DFT results

With PET-MAD-S 1.6 (machine-learned potential), we obtain for Mg3Ga in Pm-3m a cell volume V (4 atoms) of 80.06 Å³.
With r²SCAN+rVV10, we obtain for MnPRh in P4/nmm a unit-cell volume (6 atoms) of 74.94 Å³ and a volume per atom of 12.49 Å³.
Calculations on orthorhombic CuGeO3 in Pmma with r²SCAN+D3(BJ) (remark: not the ground state) yield a volume of the conventional unit cell (10 atoms) of 117.4 Å³.
Calculations on InOSc3 in Pm-3m with PBEsol yield a cell volume (Z = 1) of 84.77 Å³.
Calculations on Y4Sn3Si5 in C2 with optPBE-vdW yield a unit cell volume of 564.3 Å³, a number of formula units Z of 2 and a volume per atom of 23.51 Å³.
Calculations on HfNbP2 in P-6m2 with PBEsol yield a volume of the unit cell (Z = 2) of 133.4 Å³.
With Stillinger-Weber (force field), we obtain for ordered Cd0.5Zn0.5Se in R3m a cell volume (hexagonal axes, 12 atoms) of 300.9 Å³.
Calculations on AgHfZn in I4mm with PBEsol yield a volume of the unit cell (6 atoms) of 102.2 Å³.